Simulation summary

intermetallic Mg3ZnGa3 (C2/m, monoclinic)
functional: r²SCAN
incompressibility: 59 GPa